SrCaO3 (P4/nmm) was studied in a learned potential, harmonic, on a structure that the potential relaxed and DFT didn't, where its minimum optical mode frequency at Γ from a machine-learning force field (MLFF, imaginary modes negative) equals 74 cm^-1, its highest Γ-point phonon frequency without LO-TO splitting (machine-learning potential) equals 940 cm^-1, its lowest phonon frequency at cell-doubling wavevectors from a machine-learning potential (negative if imaginary) equals 45 cm^-1, its largest imaginary phonon frequency from a machine-learning potential (given as negative, 0 if none) equals 0 cm^-1, its highest phonon wavenumber calculated with a machine-learning force field equals 940 cm^-1 and its mean phonon frequency ⟨ω⟩ (MLIP) equals 288 cm^-1. Within a learned potential, harmonic, on a structure that the potential relaxed and DFT didn't, Ba<sub>2</sub>LaAuO<sub>6</sub> (R-3, No. 148) (element: Au) is found to have a minimum optical mode frequency at Γ from a machine-learning force field (MLFF, imaginary modes negative) of 35 cm^-1, a highest Γ-point phonon frequency without LO-TO splitting (machine-learning potential) of 717 cm^-1, a lowest phonon frequency at cell-doubling wavevectors from a machine-learning potential (negative if imaginary) of 54 cm^-1, a largest imaginary phonon frequency from a machine-learning potential (given as negative, 0 if none) of 0 cm^-1, a highest phonon wavenumber calculated with a machine-learning force field of 805 cm^-1 and a mean phonon frequency ⟨ω⟩ (MLIP) of 291 cm^-1.